Simulation summary

formula, symmetry, case, theory, remark, result
NiAs-type NbS (11-20) surface, -, 8.1 Å thin film, SG4, -, WF 3.86 eV
Ga₂Co₃Mn₃, No. 47, -, r2SCAN meta-GGA, -, saturation magnetization 1.75 T; spin polarization ratio at the Fermi level -22 %
AlBa₃Sb₃, No. 64, electron carriers, r2SCAN + SOC, "The undoped crystal's own electrons and holes change the coefficient by 10 μV/K or more up to 10¹⁸ per cm³ at 600 K and up to 10¹⁹ at 900 K, and the second set's often at heavier doping and lower temperature too. Those values hang on the gap, and on giving electrons and holes the same relaxation time. r2SCAN usually makes a gap too narrow. HSE06 gives these bands a gap of 0.80 eV", thermopower S with 1e+18 carriers/cm³ at 300 K -427 uV/K; thermopower S with 1e+19 carriers/cm³ at 300 K -236 uV/K; thermopower S with 1e+20 carriers/cm³ at 300 K -88 uV/K
Cs12Ag5CuSnTa5Te20Se4, F222, -, r2SCAN+rVV10, -, maximum magnetic moment on an individual atom 0.37 μB; saturation magnetization 0.00 T; min(E_non-FM) − E_FM -2 meV per magnetic atom
SnGaLa₂, No. 38, -, r2SCAN meta-GGA, -, incompressibility 57 GPa
Zn₃Pt₄Fe, No. 51, -, r2SCAN meta-GGA, -, saturation magnetization 0.39 T; spin polarization ratio at the Fermi level -23 %
P41212 Ti5Si4(001) on P213 PdGa(100), -, -, r2SCAN+rVV10, -, ideal work of separation (W_sep) 3.13 J m-2; shortest distance across the interface 2.45 angstrom; contact potential difference Φ(Ti₅Si₄) − Φ(PdGa) -0.54 eV
A15 AuZr₃, -, -, r2SCAN meta-GGA, -, ρ(300 K) 49.8 μΩ-cm
Rb3PbCr2Cl9, C2, -, r2SCAN+U+rVV10 shifted to the HSE06 gap, -, refractive index extrapolated to infinite wavelength 1.84; electronic part of the relative permittivity (ε_el) 3.40; n at 589 nm 1.95; long-wavelength birefringence 0.055; birefringence at 589 nm 0.102; direct absorption onset at α = 1 μm⁻¹ 2.54 eV
LaSF, P4/nmm, "+1% biaxial strain in the (001) plane, other dimensions held", PET-MAD-S 1.6 (machine-learned potential), -, "energy difference ΔE with respect to the unstrained lattice 2.531 meV atom⁻¹; average in-plane normal stress (+ tensile, − compressive) 2.071 GPa"
Ga₄Mg₂Ca, No. 15, -, r2SCAN meta-GGA, -, reflectance at 450 nm 59 %; reflectance at 550 nm 58 %; reflectance at 633 nm 57 %; reflectance at 650 nm 58 %
NbZrTe₄, No. 12, "two-dimensional crystal, 2 monolayers", rVV10, -, energy of cleavage 0.50 J m-2